Ca4As2O(001) (I4/mmm) with a CuRhO2(10-14) (R-3m) overlayer by r2SCAN+rVV10 => minimum atom–atom distance between film and substrate 1.92 Å
melilite-type Ba2ZnGe2O7, evaluated at temperature T = 600 K by r²SCAN => κ_L,a 1.4 W/(m K), b-axis lattice thermal conductivity 1.4 W/(m K), κ_L along c 1.1 W/(m K)